DFT results

Li4PN3 (space group Cc)
functional: DFT-r2SCAN
ΔEf: -0.83 eV atom⁻¹

O21P6ScTa2 (space group P21/c)
functional: DFT-r2SCAN
ΔEf: -2.66 eV atom⁻¹

Ca2Cu3Ga4Pd (space group P-4m2)
functional: DFT-r2SCAN
ΔEf: -0.44 eV atom⁻¹

Cl2CsNaO8 (space group R-3m)
functional: DFT-r2SCAN
ΔEf: -0.71 eV atom⁻¹

Ag2CoGe2Te5 (space group Pc)
functional: r2SCAN+rVV10
ΔEf: -0.06 eV atom⁻¹

Ir2Mg2TiVZn2 (space group P-4m2)
functional: rev-vdW-DF2
ΔEf: -0.36 eV atom⁻¹

Ta2Zn3Al (space group P63/mmc)
functional: DFT-r2SCAN
ΔEf: -0.26 eV atom⁻¹

Ru2ScZr (space group P4/mmm)
functional: r2SCAN+rVV10
ΔEf: -0.72 eV atom⁻¹

Pd3AgCu4In4 (space group P3m1)
functional: DFT-PBEsol
ΔEf: -0.17 eV atom⁻¹

Fr2PtH2 (space group I4/mmm)
functional: DFT-PBEsol
ΔEf: -0.24 eV atom⁻¹

ScPt6In (space group P4/mmm)
functional: DFT-PBEsol
ΔEf: -0.74 eV atom⁻¹

BN3Zn3 (space group P4/mmm)
functional: DFT-PBEsol
ΔEf: -0.04 eV atom⁻¹